r²SCAN predicts that VCoNi₂ in Cmcm has a total magnetic moment of 0.00 μB per formula unit.
r²SCAN predicts that Ti5Ge3 in P63/mcm has a total magnetic moment of 0.00 μB per formula unit.
r2SCAN+rVV10 predicts that CsNbCl₆ in F4̄3m has a total magnetic moment of 0.00 μB per formula unit.
GGA-PBEsol predicts that Mn₂RuGa₃ in P4/mmm (remark: doubtful: it relaxed to a cell whose proportions differ from the given one's by over 8%) has a total magnetic moment of 0.00 μB per formula unit.
r²SCAN gives Ni2Pt5Si in Pbam a total magnetic moment of 0.00 μB per formula unit.
HSE predicts that CsLiMoP₂ in I4̄m2 has a total magnetic moment of 1.51 μB per formula unit.
r²SCAN predicts that Co₇Si₁₈ in C2/m has a total magnetic moment of 0.00 μB per formula unit.
r2SCAN+rVV10 predicts that HfB₁₂ in Fm3̄m has a total magnetic moment of 0.00 μB per formula unit.
PBE+D3(BJ) predicts that MoVS₄ in P6̄m2 has a total magnetic moment of 0.73 μB per formula unit.
HSE gives CsNa7S20 in P21/c a total magnetic moment of 0.00 μB per formula unit.
r²SCAN gives BaHgO2 in P-6m2 a total magnetic moment of 0.00 μB per formula unit.
r2SCAN+D4 gives Sc2(CN2)3 in C2/m a total magnetic moment of 0.00 μB per formula unit.
mTASK predicts that RuInO₄ in P2₁/c (remark: other calculations of this phase find no net moment) has a total magnetic moment of 2.98 μB per formula unit.
HSE gives CaSc₂O₄ in Fd3̄m a total magnetic moment of 0.00 μB per formula unit.
GGA-PBE gives Zr₃Al in Pm3̄m a total magnetic moment of 0.00 μB per formula unit.
r²SCAN gives Co₃C₂ in P3̄m1 a total magnetic moment of 5.37 μB per formula unit.
r2SCAN+rVV10 predicts that Cs₂ZnSnSe₄ in P4₂/mcm has a total magnetic moment of 0.00 μB per formula unit.
r²SCAN predicts that CaMnF₂I₂ in R3̄m (remark: another spin order may be lower) has a total magnetic moment of 5.00 μB per formula unit.
r²SCAN predicts that CsNiVF₆ in Imma has a total magnetic moment of 0.00 μB per formula unit.
r²SCAN predicts that SnTa₄Nb₄O₂₁ in P2/c has a total magnetic moment of 0.00 μB per formula unit.
r²SCAN gives Sr₅Ni₂Sb in I4/mcm a total magnetic moment of 0.20 μB per formula unit.
r²SCAN predicts that Ba2Sr3O5 in R-3m has a total magnetic moment of 0.00 μB per formula unit.
r²SCAN predicts that MoRuIrO₆ in P3m1 (remark: another spin order may be lower) has a total magnetic moment of 1.91 μB per formula unit.
HSE gives CrPdAs in Pnma a total magnetic moment of 3.20 μB per formula unit.
GGA-PBE gives Cs₃LaCl₆ in P2₁/c a total magnetic moment of 0.00 μB per formula unit.
HSE predicts that CdAu₂SiSeS₃ in Cm has a total magnetic moment of 0.00 μB per formula unit.
r2SCAN+D4 gives Hf2NbHS6 in R3m a total magnetic moment of 0.00 μB per formula unit.
r²SCAN gives TmPt2Si in Pnma (remark: 4f moments left out) a total magnetic moment of 0.00 μB per formula unit.
HSE gives GdCoAl5 in P4/mmm (remark: other calculations of this phase find no net moment) a total magnetic moment of 7.05 μB per formula unit.
r2SCAN+rVV10 predicts that InS in P-3m1 has a total magnetic moment of 0.00 μB per formula unit.
GGA-PBEsol gives CoNiCu in P3m1 (remark: other calculations of this phase find no net moment) a total magnetic moment of 2.08 μB per formula unit.
r²SCAN gives Sr₆HoSc(BO₃)₆ in R3̄ (remark: 4f moments left out) a total magnetic moment of 0.00 μB per formula unit.